crystal, symmetry, case, method, result
Sr3RuN3, P63/m, -, DFT (r2SCAN), largest magnetic moment from the spin density integrated over an atomic sphere 0.69 Bohr magnetons
YScCu2Si2, P-3m1, -, DFT (r2SCAN), average Bader charge of Y 1.72 e; average Bader charge of Sc 1.60 e; average Bader charge of Cu -0.63 e; average Bader charge of Si -1.02 e
Y2MgPt3Si4, P-4m2, -, DFT (r2SCAN), DOS(EF) 0.27 per eV per atom
MoIrNi, P21/m, "-1.5% biaxial strain parallel to (001), zero out-of-plane strain", DFT (LDA), N(E) within ~0.2 eV of EF 0.728 states/eV per atom